| Crystal | Symmetry | System | Functional | Remark | Result | measured |
|---|---|---|---|---|---|---|
| tetragonal zirconium iron silicide Zr4Fe4Si7 | #139 | - | r2SCAN | - | net magnetic moment 0.0 μB per atom | - |
| monoclinic yttrium gadolinium scandium sulfide Y2GdScS6 | #12 | - | SevenNet-0 (machine-learned potential) | - | lowest optical phonon at the zone centre (negative if imaginary) 59.40 cm⁻¹ | - |
| triclinic bismuth vanadium oxide BiV5O10 | #1 | - | r2SCAN+U | - | volume 11 Å³ per atom | - |
| GdSn3 | Pm-3m | - | r2SCAN | - | field gradient Vzz (Sn) 16.1 ×10²¹ V/m²; field gradient's asymmetry (Sn) 0.00 | - |
| Ge2As2Te5(0001) grown on SrCuAs(0001) | - | - | r2SCAN+rVV10 | - | work of separation 0.977 J/m²; shortest distance across 3.34 Å | - |
| Ba4La3F17 | P1 | interstitial F, in the growth that favours it most | r2SCAN with HSE06 band edges | - | formation energy with Fermi level in mid gap -2.21 eV | - |
| AgGaTe2 | P21/c | - | r2SCAN+rVV10 | - | formation energy -0.3 eV per atom | AgGaTe2 (I-42d): formation enthalpy -119.6 kJ/mol, or -0.3099 eV/atom (298 K, EMF) |
| monoclinic Ag2Al2TeS3(110) | #5 | top layer Ag, then S, from the bulk band edges | HSE06 | - | surface ionization energy 6.4 eV | - |
| cadmium telluride | - | As-for-Te substitution next to a Cl-for-Te substitution (As_Te–Cl_Te) | HSE06 | the host may rearrange around As_Te–Cl_Te(+2) | transition level above valence band (+2/0) 0.07 eV; transition level below conduction band (+2/0) 1.44 eV | - |
| F-43m GaAs(100) on F-43m CuBr(100), fit 2 | - | - | r2SCAN+rVV10 | not checked against measurements | valence offset (film less substrate) -0.66 eV; conduction offset (film less substrate) -0.61 eV | the interface of GaAs with CuBr: valence band offset 0.85 eV (in size, photoemission), conduction band offset 0.74 eV (in size, photoemission) |
| tetragonal Ti3In2Al intermetallic | #123 | - | r2SCAN | - | mean Bader basin volume (Ti) 13.7 Å³; mean Bader basin volume (In) 24.0 Å³; mean Bader basin volume (Al) 19.5 Å³ | - |
| TaFeRuGa | F-43m | - | r2SCAN | - | mean on site force constant (Ta) 270 N/m; mean on site force constant (Fe) 185 N/m; mean on site force constant (Ru) 281 N/m; mean on site force constant (Ga) 161 N/m | - |
| rhombohedral strontium iron gold oxide Sr2FeAuO6(11-20) | #148 | 11.2 Å film | HSEsol | not the ground state | net magnetic moment 0.4 μB per atom | - |
| orthorhombic manganese iridium oxide Mn2IrO6 | #58 | - | r2SCAN+U | - | formation energy -1.5 eV per atom | - |
| hexagonal SrIn2 intermetallic | #194 | - | r2SCAN | - | root mean square Fermi speed 0.55 ×10⁶ m/s; states of both spins at Fermi level 0.10 per eV per atom; electron phonon coupling lambda 0.09; transport electron phonon coupling 0.09; phonon energy below which half of the transport coupling lies 11 meV; phonon energy below which half of the resistivity at 77 K lies 9.4 meV | - |
| NbSbP2O10 | P4mm | +1.6% biaxial strain in the (001) plane | r2SCAN | - | energy relative to the unstrained cell 7.318 meV/atom; mean in-plane stress, positive in tension 6.158 GPa | - |
| aluminum nitride | - | at 600 K | r2SCAN | - | lattice thermal conductivity (a) 130 W/(m K); lattice thermal conductivity (b) 130 W/(m K); lattice thermal conductivity (c) 120 W/(m K) | - |
| rhombohedral magnesium tantalum oxide Mg3Ta2O8 | #166 | - | HSE06 | - | computed smallest direct gap 6.115 eV | - |
| orthorhombic CsCeSiSe4 | #19 | - | r2SCAN+rVV10 | - | shear modulus 11.8 GPa; Young's modulus 30.0 GPa; Poisson ratio 0.27; density 4.73 g/cm³; hydrostatic bulk modulus 21.5 GPa; universal anisotropy index 0.71 | CsCeSiSe4 (phase not stated): density 4.727 g/cm³ (single crystal, orthorhombic, calculated from X-ray cell) |
| orthorhombic Tl2P2S6 | #71 | - | perturbation theory (r2SCAN) | - | electronic permittivity, as AMSET was given it 5.8 | - |
| orthorhombic silver metasilicate | #19 | - | HISS | - | computed band gap by HISS 2.80 eV; computed excess of the least direct gap over the band gap by HISS 0.00 eV | - |
| CaWO4 | P2/c | - | r2SCAN | - | nearest neighbours (W–O) 1.78 Å; nearest neighbours (Ca–O) 2.29 Å | - |
| Fm-3m Cu(111) on C2/m Y2Si2O7(110) | - | - | r2SCAN+rVV10 | this method failed a lab check: work of separation | work of separation 0.897 J/m² | - |
| orthorhombic bismuth phosphate | #63 | at 8 GPa | HSE06 | - | computed smallest direct gap 5.581 eV | - |
| orthorhombic magnesium scandium titanium sulfide MgScTiS4 | #74 | double counting: fixed, bands: r2scan, kelvin: 600 | r2SCAN+DMFT at 600 K with a fixed double counting | - | magnetic ions' share of the states at the poorer edge of the gap by DMFT, taken as 0 if there is no gap or a wide band sets it 0.00 % | - |
| VNi5 | Cmmm | - | PBEsol | - | volume 11 Å³ per atom | - |
| hexagonal nickel silicide Ni2Si3 | #194 | - | PET-OMat-S (machine-learned potential) | without LO-TO splitting | highest zone-center phonon frequency 368 cm⁻¹ | - |
| La2Zr2SiO9 | C2/m | - | HSE06 | - | computed band gap 5.4 eV | - |
| orthorhombic Sc3Mg4Au4 intermetallic | #71 | - | r2SCAN | - | nearest neighbours (Mg–Au) 2.73 Å; nearest neighbours (Sc–Au) 2.83 Å | - |
| tetragonal bismuth indium telluride BiIn3Te2 | #139 | - | r2SCAN+rVV10 | - | states at the Fermi level per eV per atom of its element (Bi 6s) 0.017; states at the Fermi level per eV per atom of its element (Bi 6p) 0.42; states at the Fermi level per eV per atom of its element (In 5s) 0.19; states at the Fermi level per eV per atom of its element (In 5p) 0.16; states at the Fermi level per eV per atom of its element (Te 5s) 0.019; states at the Fermi level per eV per atom of its element (Te 5p) 0.22 | - |
| tetragonal cadmium silicon phosphide | #122 | missing P atom (v_P) | r2SCAN with HSE06 band edges | further charges may be stable | zero phonon line (hole capture at charge -1) 1.07 eV; relaxation energy (hole capture at charge -1) 0.17 eV; mean phonon energy (hole capture at charge -1) 33 meV; classical barrier to nonradiative capture (hole capture at charge -1) 1.20 eV; emission peak if radiative (hole capture at charge -1) 0.90 eV; emission width at 300 K (hole capture at charge -1) 0.23 eV | - |
| Mn2Zn2N | P4/mmm | on the lattice of Mn2Cu2N | PBEsol+SOC | - | density of states within about 0.2 eV of the Fermi level 0.584 states/eV per atom; largest spin moment on one atom 3.098 μB; largest orbital moment on one atom, in size 0.020 μB | - |